Calculations on rhombohedral Cs$_2$K$_2$CdP$_2$ [R-3m, no. 166] (element: K) with r2SCAN+rVV10, harmonic, at constant volume yield a harmonic heat capacity at 298 K by r2SCAN of 168.7 J/(mol K).
With r2SCAN+rVV10, harmonic, at constant volume, we obtain for BaCa2As2 [P-3m1] a harmonic heat capacity at 298 K by r2SCAN of 119.5 J/(mol K).